DFT results

GGA-PBEsol gives Te on the Br site in rhombohedral cesium hexafluorobromate (CsBrF$_6$) (R-3m) (1/4 substitution) a computed max. energy gap near E$_F$ of 1.808 eV and a computed HOMO-LUMO energy gap ΔE$_{HL}$ of 0.424 eV.